Computed values

We ran DFT (r2SCAN) on Ag5Ir2La4 in P2/m and found that its distance between nearest silver atoms is 2.77 Å, its minimum Ir–Ag interatomic distance is 2.81 Å and its minimum La–Ir interatomic distance is 2.82 Å.

When IrMo5Ta6 in Immm is calculated with DFT (r2SCAN), the minimum Ta–Mo interatomic distance is 2.76 Å and the minimum Ta–Ir interatomic distance is 2.79 Å.